MACE-MPA-0+D3(BJ) (machine-learned potential) predicts that H2InCl5 (space group P1) has a unit cell volume of 208.6 Å³, a number of atoms in the cell of 8 and a volume per atom of 26.08 Å³.

r2SCAN meta-GGA gives La3PSe2 (space group Immm) a unit cell volume (Z = 2) of 339.2 Å³ and a volume per atom of 28.27 Å³.

r2SCAN meta-GGA gives LiSe (space group Cmce) (remark: doubtful: it relaxed to a cell whose proportions differ from the given one's by over 8%) a unit cell volume of 315.9 Å³, a number of atoms in the cell of 16 and a volume per atom of 19.74 Å³.

DFT-LDA predicts that Ti4NbC2N3 (space group R3m) has a unit cell volume (hexagonal axes) of 289.2 Å³, a number of formula units Z of 3 and a volume per atom of 9.640 Å³.

r2SCAN meta-GGA gives TiTaO4 (space group C2/m) a unit cell volume of 312.1 Å³ and a number of atoms in the cell of 24.

MACE-MPA-0 (machine-learned potential) gives Tl2CuInCl6 (space group P-3m1) a unit cell volume of 290.2 Å³, a number of formula units Z of 1 and a volume per atom of 29.02 Å³.

r2SCAN meta-GGA gives Li2Cu2PoO6 (space group C2/m) a unit cell volume (22 atoms) of 253.7 Å³.

DFT (PBEsol) predicts that Pb2TlNbO6 (space group Amm2) has a unit cell volume (Z = 2) of 305.9 Å³.

r2SCAN meta-GGA predicts that Ba2LaTaO6 (space group P21/c) has a unit cell volume (20 atoms) of 323.8 Å³.

DFT-LDA gives Mg4Ag3Au (space group Im-3m) a unit cell volume of 269.2 Å³ and a number of atoms in the cell of 16.

EAM (force field) gives metallic silver (space group Cmcm) a unit cell volume of 72.96 Å³ and a number of atoms in the cell of 4.

RPBE predicts that Ba5In4Te4S7 (space group Imm2) has a unit cell volume of 1386 Å³ and a number of formula units Z of 2.